First-principles data

Dy2(SO3)2(SO4)·2H2O [C2/c, No. 15] | r2SCAN | hole Frohlich coupling 7.89 | mean longitudinal polar phonon 57 meV
PbNi2F9 [C2, No. 5] | r2SCAN+U | mean electron effective mass 4.20 m_e